| Crystal | Symmetry | Case | Theory | Remark | Result |
|---|---|---|---|---|---|
| Ba1 Bi4 Cs4 Sr3 | I-42m, tetragonal | biaxially strained by -0.8% in the (001) plane | r²SCAN | - | lowest zone-center optical phonon frequency (negative if imaginary) 26.36 1/cm |
| Cu3 Mg1 Sc1 Se4 | P-43m, cubic | - | r²SCAN | - | electron effective mass mn* (density of states) 0.30 m0; NC (300 K) 4.2e+18 cm^-3; splitting between the lowest and second-lowest conduction bands 0.39 eV; effective mass of holes 1.2 m0; mdh* 3.1 m0; effective DOS Nv (T = 300 K) 1.3e+20 cm^-3 |
| Au1 Ga3 Ni4 | P4/mmm, tetragonal | neutral vacancy on the Ni sublattice (V_Ni), 32-atom cell, μi = μi(pure element) | MACE-MPA-0 (machine-learned potential) | - | formation enthalpy 0.43 eV |
| C5 Nb2 Ta2 W1 | P3m1, trigonal | - | r²SCAN | - | enthalpy of formation -0.26 eV/atom |
| silicon monoselenide | Cmc2_1, orthorhombic | two-dimensional (2D) nanosheet, 1-layer-thick film | MVS | - | surface electron affinity 4.19 eV |
| Al1 Ga2 N2 P1 | Imm2, orthorhombic | - | LDA | doubtful: the gap is so narrow that the bands may be crossed or inverted | calculated smallest valence-to-conduction band gap at the same k-point 0.208 eV |
| Au2 Pd1 Sr8 | C2/m, monoclinic | - | r²SCAN | - | elastic stiffness C44 6.3 GPa; elastic stiffness C55 12.6 GPa; elastic stiffness C66 11.2 GPa; elastic stiffness C15 -3.3 GPa; elastic stiffness C25 0.8 GPa; elastic stiffness C35 1.1 GPa |
| Mg4 Ni1 Sc5 | P4/mmm, tetragonal | +2% [001] uniaxial strain | r2SCAN+rVV10 | - | electronic DOS in a window of about ±0.2 eV centered on the Fermi energy 0.846 states/eV per atom; energy relative to the unstrained structure 1.147 meV atom⁻¹; uniaxial stress (tension positive) 0.831 GPa |
| Be4 Ni1 Zn1 | F-43m, cubic | - | r²SCAN | - | ρ 5.01 g/cm^3; decomposition energy (negative if stable) -3 meV atom⁻¹; atomization energy per atom 3.79 eV/atom; DOS(EF) 0.17 per eV per atom |
| α-magnesium pyrovanadate | - | Al-on-Mg substitution (Al_Mg), 4e site (0.15, 0.12, 0.46) | r2SCAN with HSE06 band edges | further charges may be stable | emission FWHM at 300 K for hole capture in charge state 0 0.46 eV |
| C6H2CaO4S | Pbcm, orthorhombic | - | r2SCAN+rVV10 | - | electron effective mass mn* (density of states) 3.4 m0; NC (300 K) 1.6e+20 cm^-3; splitting between the lowest and second-lowest conduction bands 0.00 eV; effective mass of holes 2.3 m0; mdh* 6.0 m0; effective DOS Nv (T = 300 K) 3.7e+20 cm^-3 |
| silver tetracyanoborate | P-43m, cubic | - | GW (G₀W₀@r2SCAN) | - | calculated band gap 7.46 eV |
| MgCd7SSe7 | P3m1 | -0.5% biaxial strain in the (0001) plane | r2SCAN+SOC | - | energy relative to the unstrained structure 0.369 meV atom⁻¹; direction-averaged in-plane stress σip (positive for tension) -0.423 GPa |
| Nb4GaAlC2 | P-6m2 | - | r²SCAN | - | Re(ε) at 633 nm 6.5; optical dielectric constant (imaginary part, 633 nm) 16 |
| Pt1 S2 V1 | R-3m, rhombohedral | - | r²SCAN | - | imaginary part of the interband dielectric function at 0.5 eV 44; imaginary part of the interband dielectric function at 0.75 eV 39; imaginary part of the interband dielectric function at 1 eV 33; imaginary part of the interband dielectric function at 1.25 eV 30; imaginary part of the interband dielectric function at 1.5 eV 23; imaginary part of the interband dielectric function at 2 eV 15 |
| TaIr3/zinc oxide (000-1) interface | - | - | r²SCAN | - | specific interfacial energy 0.97 J/m² |